Simulation summary

orthorhombic AlHfTaO₆ in Fdd2 / PBE / net magnetic moment 0.00 μB per formula unit
Mo4Rh8Co3Ni in Cm / HSE06 (remark: another spin order may be lower) / net magnetic moment 6.80 μB per formula unit
monoclinic NbMn₂S₆ in C2/m / LDA / net magnetic moment 4.98 μB per formula unit
orthorhombic LuMn₂Ge₂ in Fmmm / r²SCAN-L (remark: another spin order may be lower) / net magnetic moment 4.06 μB per formula unit
hexagonal Zr₅CuGe₃ in P6₃/mcm / r2SCAN / net magnetic moment 0.00 μB per formula unit
orthorhombic Ir₂Co₃PtAl₂ in Pmmm / SOGGA (remark: another spin order may be lower) / net magnetic moment 4.77 μB per formula unit
PdGe2Te3Se in R-3m / r2SCAN / net magnetic moment 0.00 μB per formula unit
trigonal ZnMnO₂ in P3m1 / r²SCAN+U / net magnetic moment 0.00 μB per formula unit
monoclinic K₄SiO₄ in P2₁/c / r2SCAN / net magnetic moment 0.00 μB per formula unit
orthorhombic Ra₂PrInTe₅ in Cmc2₁ / r²SCAN+rVV10 (remark: 4f moments left out) / net magnetic moment 0.00 μB per formula unit
monoclinic CuTaO₃ in C2/m / PBEsol / net magnetic moment 0.00 μB per formula unit
CeThPt2Sn2 in P-4m2 / r2SCAN / net magnetic moment 0.00 μB per formula unit
Cu2Mn3SbO8 in R-3m / PBE+U (remark: another spin order may be lower) / net magnetic moment 12.00 μB per formula unit
trigonal HfTaN in P3m1 / r2SCAN / net magnetic moment 0.00 μB per formula unit
cubic Cu₂ZrSn in Fm3̄m / r2SCAN / net magnetic moment 0.00 μB per formula unit
orthorhombic Ni₃CoO₄ in Cmmm / r²SCAN+U / net magnetic moment 1.00 μB per formula unit
C36 NbZn₂ / r2SCAN / net magnetic moment 0.00 μB per formula unit
FePb2TaO6 in Fm-3m / RPBE (remark: another spin order may be lower) / net magnetic moment 5.0 μB per formula unit
Au5Mn2Sb in I4/mmm / HSE06 / net magnetic moment 0.00 μB per formula unit
monoclinic Ag₂Al₂Se₃S in C2 / r2SCAN / net magnetic moment 0.00 μB per formula unit
monoclinic Ag₃NiF₆ in P2₁/c / r²SCAN+U / net magnetic moment 0.00 μB per formula unit
trigonal BaSnI in P3̄m1 / vdW-DF-cx / net magnetic moment 0.00 μB per formula unit
cubic Rb₂Ge₂Se₅ in P4̄3m / r²SCAN+rVV10 / net magnetic moment 0.00 μB per formula unit
tetragonal Ta₅Ga₂Si in I4/mcm / r2SCAN / net magnetic moment 0.00 μB per formula unit